* Ca6 O8 Pt1 (Fm-3m, No. 225): DFT (r2SCAN) modulus of rigidity (G) 67.5 GPa, Young's modulus E 169 GPa, Poisson's ratio σ 0.25, density 4.44 g/cm^3, incompressibility K 113 GPa, Ranganathan–Ostoja-Starzewski anisotropy index 0.16
* Mg1 Sb2 Te4 (R-3m, No. 166): r²SCAN+rVV10 shifted to the HSE06 gap calculated absorption onset energy minus bandgap 0.33 eV, lowest photon energy with direct absorption coefficient α_dir ≥ 10 μm⁻¹ 1.24 eV, direct optical absorption coefficient α at λ = 589 nm 57 per μm, ideal solar cell efficiency for a 0.5 μm thick absorber with direct absorption only 21.1 %
* baddeleyite-type HfO2, interstitial F atom complexed with substitutional Si on the Hf site: DFT (r2SCAN) (remark: Si_Hf–F_i(+2) can rearrange into a lower defect; Si_Hf–F_i can rearrange into a lower defect; the host may rearrange around Si_Hf–F_i(+2)) metastable double donor level (2+/1+) above E_v 0.08 eV
* Ca4P2O(001)/hexagonal MoTe2(0001) stack: r²SCAN+rVV10 W_sep 0.469 J/m^2, shortest interfacial contact distance 3.36 angstrom, dipole potential step across the interface -0.708 eV
* Cu3NiF6 (C2/m): r²SCAN+U average Bader volume per Cu atom 13.9 Å³, average Bader volume per Ni atom 8.4 Å³, average Bader volume per F atom 13.9 Å³
* Ga1 N1 O2 Zn2 (Cmc2_1, No. 36): DFT (r2SCAN) frequency of the strongest Raman-active phonon 265 cm^-1, percentage contribution of the strongest mode to the total integrated Raman intensity 48, Raman scattering efficiency of the most intense mode 150 ×10⁻⁹ per cm per sr, summed Raman efficiency ΣS_i (all peaks) 310 ×10⁻⁹ per cm per sr, isotropic average of the electronic dielectric tensor 4.70
* ordered Mg0.5Cd0.25Zn0.25S (I-42m, No. 121), substitutional Bi on the Cd site, 1 of 4 replaced: hybrid DFT (HSE06) (remark: doubtful) calculated maximum bandgap in the neighbourhood of the Fermi energy 1.348 eV, total spin moment per cell 0.500 μB, largest local spin magnetic moment μ_spin 0.145 μB
* B3 Cs1 H8 (Cmcm, No. 63), holes in the valence band: r²SCAN+SOC Seebeck coefficient at 900 K and a carrier concentration of 1e+18 cm⁻³ 848 μV/K, Seebeck coefficient at 900 K and a carrier concentration of 1e+19 cm⁻³ 650 μV/K, Seebeck coefficient at 900 K and a carrier concentration of 1e+20 cm⁻³ 451 μV/K, Seebeck coefficient at 900 K and a carrier concentration of 1e+21 cm⁻³ 251 μV/K
* AgSbSe2 (I41/amd): DFT (r2SCAN) Fermi-level DOS projected onto Ag 4d orbitals (per eV per Ag atom) 0.047, Fermi-level DOS projected onto Sb 5s orbitals (per eV per Sb atom) 0.016, Fermi-level DOS projected onto Sb 5p orbitals (per eV per Sb atom) 0.15, Fermi-level DOS projected onto Se 4p orbitals (per eV per Se atom) 0.088
* Cu3 Ge4 Sn1 Sr2 (P-4m2, No. 115): DFT (r2SCAN) ρ × λ (worst axis) 77.8 ×10⁻¹⁶ Ω m²
* Hf1 Mn1 Rh1 Ti1 (P4mm, No. 99): DFT (r2SCAN) number of electrons in occupied 5d states per Hf atom 3.1, occupied Hf 5d band center relative to the Fermi level -2.69 eV, number of electrons in occupied 3d states per Ti atom 2.8, occupied Ti 3d band center relative to the Fermi level -2.19 eV, number of electrons in occupied 3d states per Mn atom 6.0, occupied Mn 3d band center relative to the Fermi level -1.46 eV
* ordered Ge0.1875Si0.8125 (P1, No. 1): r²SCAN+SOC (remark: The undoped crystal's own electrons and holes change the coefficient by 10 μV/K or more up to 10¹⁹ per cm³ at 900 K, and the second set's often at heavier doping and lower temperature too. Those values hang on the gap, and on giving electrons and holes the same relaxation time. r2SCAN usually makes a gap too narrow. HSE06 gives these bands a gap of 1.06 eV) electrical conductivity per relaxation time σ/τ of the undoped material in its most conductive direction at 600 K 0.011 ×10¹⁸ per Ω m s, electrical conductivity per relaxation time σ/τ of the undoped material in its most conductive direction at 900 K 0.21 ×10¹⁸ per Ω m s, second-largest eigenvalue of the σ/τ tensor at zero doping and 600 K 0.010 ×10¹⁸ per Ω m s, second-largest eigenvalue of the σ/τ tensor at zero doping and 900 K 0.20 ×10¹⁸ per Ω m s, smallest eigenvalue of the σ/τ tensor at zero doping and 600 K 0.0097 ×10¹⁸ per Ω m s, smallest eigenvalue of the σ/τ tensor at zero doping and 900 K 0.19 ×10¹⁸ per Ω m s